Simulation summary

| Formula | Space group | Theory | Mean atoms-in-molecules (AIM) charge on Mn [e] | Mean atoms-in-molecules (AIM) charge on Sn [e] |
|---|---|---|---|---|
| Mg14MnSn | Amm2, orthorhombic | r2SCAN meta-GGA | -3.05 | -2.63 |